First-principles data

RbK2NaBr4 (space group Cmcm) by r2SCAN+rVV10 shifted to the HSE06 gap -> direct absorption onset at α = 1 μm⁻¹ 5.30 eV, calculated absorption edge offset above Eg 0.07 eV, direct absorption onset at α = 10 μm⁻¹ 6.29 eV, optical absorption coefficient for vertical transitions at a wavelength of 589 nm 0.00 per μm, ideal solar cell efficiency η (thickness L = 0.5 μm, direct absorption) 0.0 %